- BaCu2O2 (I41/amd): PBEsol, harmonic vibrational entropy at 298 K (PBEsol) 163.0 J/(mol K), PBEsol-calculated frequency of the lowest-lying cell-doubling phonon (negative for an unstable mode) 38 1/cm, PBEsol maximum zone-center phonon frequency without the nonanalytic term 610 1/cm, ⟨ω<sub>ph</sub>⟩ from PBEsol 239 1/cm, PBEsol zero-point energy 44.4 meV atom⁻¹, ratio of upper to lower edge frequency of the lowest phonon band gap (PBEsol, 1 if no gap) 1.67
- AcSb (Fm-3m, no. 225): PBEsol, harmonic vibrational entropy at 298 K (PBEsol) 95.8 J/(mol K), PBEsol-calculated frequency of the lowest-lying cell-doubling phonon (negative for an unstable mode) 48 1/cm, PBEsol maximum zone-center phonon frequency without the nonanalytic term 103 1/cm, ⟨ω<sub>ph</sub>⟩ from PBEsol 89 1/cm, PBEsol zero-point energy 16.5 meV atom⁻¹, ratio of upper to lower edge frequency of the lowest phonon band gap (PBEsol, 1 if no gap) 1
- Cs<sub>2</sub>LiLuBr<sub>6</sub> (Fm-3m, no. 225): PBEsol, harmonic vibrational entropy at 298 K (PBEsol) 512 J/(mol K), PBEsol-calculated frequency of the lowest-lying cell-doubling phonon (negative for an unstable mode) 23 1/cm, PBEsol maximum zone-center phonon frequency without the nonanalytic term 205 1/cm, ⟨ω<sub>ph</sub>⟩ from PBEsol 90 1/cm, PBEsol zero-point energy 16.8 meV atom⁻¹, ratio of upper to lower edge frequency of the lowest phonon band gap (PBEsol, 1 if no gap) 1.12
- PrPtSb (P6<sub>3</sub>mc, no. 186): PBEsol, harmonic vibrational entropy at 298 K (PBEsol) 135.0 J/(mol K), PBEsol-calculated frequency of the lowest-lying cell-doubling phonon (negative for an unstable mode) 24 1/cm, PBEsol maximum zone-center phonon frequency without the nonanalytic term 184 1/cm, ⟨ω<sub>ph</sub>⟩ from PBEsol 107 1/cm, PBEsol zero-point energy 19.9 meV atom⁻¹, ratio of upper to lower edge frequency of the lowest phonon band gap (PBEsol, 1 if no gap) 1.21
- half-Heusler MgAuSn: PBEsol, harmonic vibrational entropy at 298 K (PBEsol) 117.9 J/(mol K), PBEsol-calculated frequency of the lowest-lying cell-doubling phonon (negative for an unstable mode) 48 1/cm, PBEsol maximum zone-center phonon frequency without the nonanalytic term 210 1/cm, ⟨ω<sub>ph</sub>⟩ from PBEsol 136 1/cm, PBEsol zero-point energy 25.3 meV atom⁻¹, ratio of upper to lower edge frequency of the lowest phonon band gap (PBEsol, 1 if no gap) 1.07
- Ca (Im-3m): PBEsol, harmonic vibrational entropy at 298 K (PBEsol) 42.8 J/(mol K), harmonic lattice specific heat at 298 K computed with the PBEsol functional 24.3 J/(mol K) [expt.: standard entropy = 41.6 J/(mol K) (II, 298 K), heat capacity = 26.3 J/(mol K) (II, 298 K)]
- Gd<sub>2</sub>NpO<sub>6</sub> (Immm, no. 71): PBEsol, harmonic vibrational entropy at 298 K (PBEsol) 197.1 J/(mol K), PBEsol-calculated frequency of the lowest-lying cell-doubling phonon (negative for an unstable mode) 67 1/cm, PBEsol maximum zone-center phonon frequency without the nonanalytic term 618 1/cm, ⟨ω<sub>ph</sub>⟩ from PBEsol 307 1/cm, PBEsol zero-point energy 57.2 meV atom⁻¹, ratio of upper to lower edge frequency of the lowest phonon band gap (PBEsol, 1 if no gap) 1
- Pm<sub>2</sub>AuZn (P4/mmm, no. 123): PBEsol, harmonic vibrational entropy at 298 K (PBEsol) 197.2 J/(mol K), PBEsol-calculated frequency of the lowest-lying cell-doubling phonon (negative for an unstable mode) 19 1/cm, PBEsol maximum zone-center phonon frequency without the nonanalytic term 124 1/cm, ⟨ω<sub>ph</sub>⟩ from PBEsol 86 1/cm, PBEsol zero-point energy 16.1 meV atom⁻¹, ratio of upper to lower edge frequency of the lowest phonon band gap (PBEsol, 1 if no gap) 1